Calculated properties

BaHfS3 (barium hafnium sulfide) (C2/m)
functional: r²SCAN+rVV10
stiffness matrix element C46: 0.7 GPa

V2Mn (I4/mmm)
functional: r2SCAN
avg. Im ε_inter for λ from 800 to 2500 nm: 37